Computed values

With MACE-MPA-0 (machine-learned potential), we obtain for a sheet of TiMoSeTe3 (space group C2/m) (1 layer) (remark: doubtful: it includes the strain energy of another functional's geometry) a ΔHf of -0.55 eV/atom.
With r2SCAN+rVV10 with HSE06 band edges, we obtain for a silicon vacancy defect in InSiSe₃ (space group P-31m) (remark: further charges may be stable) a (+/2+) CTL above the VBM of 0.54 eV, a (+/2+) CTL below the CBM of 1.10 eV, a (0/+) CTL above the VBM of 0.87 eV, a (0/+) CTL below the CBM of 0.77 eV, a (2−/0) CTL above the VBM of 1.15 eV and a (2−/0) CTL below the CBM of 0.49 eV.
Calculations on K₃Ce₃TiSe₈ (space group R-3m) with r2SCAN+rVV10 yield a minimum Ti–Se interatomic distance of 2.64 Å, a minimum Ce–Se interatomic distance of 2.95 Å and a minimum K–Se interatomic distance of 3.26 Å.
Calculations on Ba₂PmPaS₆ (space group P2₁/c) with r2SCAN+rVV10 shifted to the HSE06 gap (remark: 4f levels left out) yield an E_onset (direct absorption, α = 1/μm) of 3.21 eV, a computed absorption onset relative to the band gap of 0.05 eV, an E_onset (direct absorption, α = 10/μm) of 3.35 eV, a direct-transition absorption coefficient α(589 nm) of 0.00 per μm and an ideal PCE at 0.5 μm absorber thickness (direct transitions only) of 2.8 %.